First-principles data

With DFT-HSE06, we obtain for AgIn2GaF6 [P-3m1] a calculated band gap of 3.86 eV. With DFT (LDA), we obtain for tetragonal Sn2Co4MnTi [P4/mmm] (superlattice with 1/1 periodicity) a density of states within about 0.4 eV of the Fermi level of 0.722 states/eV per atom, a spin polarisation near the Fermi level of -3.96 % and a largest spin moment on one atom of 3.304 μB. With DFT-HSE06, we obtain for C2H6ClN5O4 [P-1] a calculated band gap of 5.69 eV. Calculations on Zr2TaC [R-3m] with the bands' velocities (r2SCAN, with PBEsol's spin-orbit correction) yield a plasma energy in r2SCAN, with any correction for spin-orbit coupling of 4.22 eV. With DFT-r2SCAN, we obtain for the (101) facet of monoclinic Ca2Tl2O5 [C2/m] a surface energy of 1.03 J/m². With r2SCAN+rVV10, we obtain for Fm-3m HfO2(111), distorted by relaxation, on Fm-3m TaN(100) (remark: this method missed its lab check) a static permittivity of the film's bulk crystal along the normal of 31.9 and an electronic permittivity of the film's bulk crystal along the normal of 4.93. Calculations on a neutral Sn vacancy (site 1 of 2) in MgCd3Sn2O6 [Pm] (24-atom cell, from the pure elements) with BLYP+D3 (remark: doubtful: it includes the strain energy of another functional's geometry) yield a formation energy of 3.85 eV. Calculations on the point defect V_Ge^× in tetragonal Y2Ge2O7 (under germanium-rich conditions) with DFT-r2SCAN yield a formation energy of 9.35 eV. Calculations on amorphous niobium titanium oxide (Ti/(Nb+Ti) = 0.32) with r2SCAN+rVV10 (remark: a learned potential made the glass) yield a Cahill-Pohl minimum thermal conductivity at 300 K of 0.92 W/(m K), a Cahill-Pohl minimum thermal conductivity at high temperature of 1.0 W/(m K), a longitudinal speed of sound of 5.04 km/s and a transverse speed of sound of 2.78 km/s. Calculations on the (001) surface of Cs2TeO4 [Pnma] (ending in O over CsTeO) with DFT-r2SCAN yield a surface energy of 0.32 J/m². With DFT-PBEsol, we obtain for Ga3AlN2P2 [Cm] (+0.75% uniaxial strain along [010]) a calculated band gap of 0.18 eV. With DFT-HSE06, we obtain for the point defect v_N in orthorhombic VCa3N3 [Cmcm] (8g site at (0.19, 0.62, 0.25)) a transition level above valence band (+2/+1) of 0.17 eV, a transition level below conduction band (+2/+1) of 1.71 eV, a transition level above valence band (+1/0) of 1.33 eV and a transition level below conduction band (+1/0) of 0.56 eV. With DFT-PBEsol, we obtain for cubic Os4CeP12 [Im-3] an isotropic shear modulus of 124 GPa, an isotropic Young's modulus of 307 GPa, an isotropic Poisson's ratio of 0.233, an elastic constant C11 of 364 GPa, an elastic constant C12 of 105 GPa and an elastic constant C13 of 105 GPa. Calculations on β-Mo2HfO8 [C2/c] (+2% biaxial strain parallel to (001), zero out-of-plane strain) with DFT-r2SCAN yield a static dielectric constant of 14.4. With r2SCAN+rVV10, we obtain for triclinic C9H16O4 [P-1] a volume of 7.8 Å³ per atom. Calculations on Al on Mg's site in AgMgGaSe3 [Cm] (in the growth that favours it most) with r2SCAN+rVV10 with HSE06 band edges yield a formation energy with Fermi level in mid gap of 0.22 eV.